r²SCAN+rVV10 gives TaTi3 (No. 225) a cell volume per atom of 17.3 Å³/atom.